Calculated properties

At the r2SCAN meta-GGA level, the (112) surface of Pt2Si (I4/mmm) shows a surface energy of 1.52 J/m^2.
At the r2SCAN meta-GGA level, the (0001) surface of Sc2NaAsS2 (No. 160) shows a surface energy of 0.63 J/m^2.
At the r2SCAN meta-GGA level, the (11-1) surface of Sr2CaSbO6 (P21/c) shows a surface energy of 0.79 J/m^2.
According to r2SCAN+rVV10, the (101) surface of Sb2TeSe3 (P1) has a surface energy of 0.17 J/m^2.